First-principles data

SrZrRuO6 (P-31c) was studied in r²SCAN, where its magnetization M equals 0.2 Bohr magnetons per atom.
Within r²SCAN, Sr2Cu5Au12 (R-3m) is found to have an average imaginary part of the interband relative permittivity (800–2500 nm) of 34.